First-principles data

Calculations on WMoTe4 (Pmmn) with vdW-DF-cx yield a net moment per formula unit of 0.00 μB.

With r²SCAN, we obtain for Ti2Hf2N3 (R-3m) a net moment per formula unit of 0.00 μB.